DFT results

TaVIr2 (P4/mmm); DFT (r2SCAN); hull distance 36 meV per atom; cohesive energy 7.34 eV per atom; density of states at the Fermi level 0.49 per eV per atom; bare linear specific-heat coefficient γb 4.56 mJ/(mol K²); density 17.33 g/cm³; SOC-corrected formation energy -0.624 eV per atom
CaInGe (C2/m, no. 12); DFT (r2SCAN); hull distance 55 meV per atom; cohesive energy 3.31 eV per atom; density of states at the Fermi level 0.23 per eV per atom; bare linear specific-heat coefficient γb 1.59 mJ/(mol K²); density 5.14 g/cm³
Zr3Fe8Zn (R3m); DFT (r2SCAN); hull distance 47 meV per atom; cohesive energy 4.79 eV per atom; density of states at the Fermi level 0.74 per eV per atom; bare linear specific-heat coefficient γb 20.9 mJ/(mol K²); density 7.60 g/cm³
CoNi2 (C2/m, no. 12); DFT (r2SCAN); hull distance 15 meV per atom; cohesive energy 4.68 eV per atom; density of states at the Fermi level 0.82 per eV per atom; bare linear specific-heat coefficient γb 5.82 mJ/(mol K²); density 9.24 g/cm³
YZrFe8B2 (P6/mmm, no. 191); DFT (r2SCAN); hull distance 104 meV per atom; cohesive energy 5.13 eV per atom; density of states at the Fermi level 0.52 per eV per atom; bare linear specific-heat coefficient γb 14.6 mJ/(mol K²); density 7.06 g/cm³
Cs3Sn2Br9 (P-3m1, no. 164); r²SCAN+rVV10; hull distance 12 meV per atom; cohesive energy 3.02 eV per atom; density of states at the Fermi level 0.02 per eV per atom; bare linear specific-heat coefficient γb 0.8 mJ/(mol K²); density 4.55 g/cm³; SOC-corrected formation energy -1.406 eV per atom
CoSn8 (P-62m, no. 189); DFT (r2SCAN); hull distance 177 meV per atom; cohesive energy 3.25 eV per atom; density of states at the Fermi level 0.53 per eV per atom; bare linear specific-heat coefficient γb 11.25 mJ/(mol K²); density 7.38 g/cm³; SOC-corrected formation energy 0.182 eV per atom
LaPdZn2 (Cmcm, no. 63); DFT (r2SCAN); hull distance 0.0 meV per atom; cohesive energy 3.36 eV per atom; density of states at the Fermi level 0.45 per eV per atom; bare linear specific-heat coefficient γb 4.24 mJ/(mol K²); density 7.85 g/cm³